DFT results

C16H14FeN6S4 (P-1, No. 2) by r²SCAN+rVV10 => net moment per formula unit 4.00 μB
Li4PdBi5 (P4/mmm, No. 123) by r²SCAN+rVV10 => net moment per formula unit 0.00 μB
Rb2TiVF6 (C2/m, No. 12) by hybrid DFT (HSE06) => net moment per formula unit 1.0 μB
K2NiF4-type La2CoO4 by DFT-PBEsol (remark: other calculations of this phase find no net moment) => net moment per formula unit 2.21 μB